Simulation summary

When KPd2O3 (space group R-3m) (element: K) is calculated with PBEsol, harmonic, at constant volume, the isochoric heat capacity at T = 298 K from harmonic lattice dynamics (DFT-PBEsol) is 118.8 J/(mol K).

When TbNi2Ge2 (space group I4/mmm) is calculated with PBEsol, quasi-harmonic to first order, at constant pressure, with the electrons' part, if any, the isobaric heat capacity Cp at 300 K (PBEsol) is 122.0 J/(mol K).